Calculated properties

Formula, Symmetry, Case, Theory, Result
η-carbide-type Ti4Ir2O, -, -, r2SCAN, total ms (with SOC) 0.54 μB per formula unit
TbAsS, Pnma, -, r2SCAN, bulk elastic modulus 90 GPa
YMgIn, P63/mmc, -, r2SCAN, ρλ product along the least favorable axis 37.3 ×10⁻¹⁶ Ω m²
In3GaBi4, P-43m, "Si substitutional on Ga (SiGa), 1 in every 4 substituted", r2SCAN, unit cell dimension a 6.478 angstrom; mean dopant–neighbour distance over the 10 closest atoms 3.207 angstrom; per-atom volume change ΔV/V0 0.920 %